LAK gives trigonal WSiC2 (space group P3m1) a unit cell volume of 140.6 Å³ and a number of formula units Z of 3. PET-OMAD-S (machine-learned potential) predicts that trigonal NbYBe2Si2 (space group P-3m1) has a unit cell volume of 87.56 Å³ and a number of atoms in the cell of 6. DFT-PBEsol predicts that HgThTeO6 (space group P212121) has a unit cell volume of 527.0 Å³ and a number of formula units Z of 4. MACE-MPA-0 (machine-learned potential) predicts that L12 Ni3Ge (space group Pm-3m) has a unit cell volume of 45.74 Å³ and a number of formula units Z of 1. DFT (r2SCAN) gives hexagonal CuNiSr2As2 (space group P-6m2) a unit cell volume of 131.5 Å³ and a number of formula units Z of 1. DFT (r2SCAN) predicts that Sc9Ge3N5 (space group P-62m) has a unit cell volume (34 atoms) of 510.7 Å³. r²SCAN+rVV10 predicts that B1 LaTe has a unit cell volume of 269.8 Å³, a number of formula units Z of 4 and a volume per atom of 33.73 Å³. DFT-PBEsol predicts that tetragonal ZnAuY (space group I4mm) has a unit cell volume (6 atoms) of 118.3 Å³ and a volume per atom of 19.71 Å³.